{"formula": "Ba24 S56 Th7 Ti1", "sg": "Amm2", "xc": "r2SCAN+rVV10", "unit-cell volume [Å³]": 4903, "number of atoms in the cell": 176, "volume per atom [Å³]": 27.86}
{"formula": "Nb", "sg": "Im-3m", "xc": "DFT (PBE)", "unit-cell volume [Å³]": 36.16, "number of atoms in the cell": 2}
{"formula": "Hg1 Np1 O6 Zn2", "sg": "P-1", "xc": "DFT (r2SCAN)", "unit-cell volume (Z = 1) [Å³]": 145.6, "volume per atom [Å³]": 14.56}
{"formula": "Cd2 Se1 Te1", "sg": "P-4m2", "xc": "r2SCAN+rVV10", "unit-cell volume [Å³]": 125.7, "number of formula units Z": 1}